Within r2SCAN, for the best-conducting or the mean polarisation, Au$_3$Pd$_4$Mn [I4/mmm] (remark: above a zero of ε1 at 6.84 eV that is too damped to count, and only of the mean ε) is found to have an E$_{pl}$ of the lowest plasmon mode (best-conducting or average polarization) of 23.92 eV. Within r2SCAN, for the best-conducting or the mean polarisation, GaIn$_8$Ag$_3$ [C2] is found to have an E$_{pl}$ of the lowest plasmon mode (best-conducting or average polarization) of 10.91 eV. V$_4$TaSb$_4$ [I4/m] was studied in r2SCAN+rVV10, for the best-conducting or the mean polarisation (remark: above a zero of ε1 at 0.20 eV that is too damped to count), where its E$_{pl}$ of the lowest plasmon mode (best-conducting or average polarization) equals 18.48 eV. Within r2SCAN, for the best-conducting or the mean polarisation, Mg2CuGa4 [P4/mmm] is found to have an E$_{pl}$ of the lowest plasmon mode (best-conducting or average polarization) of 13.76 eV.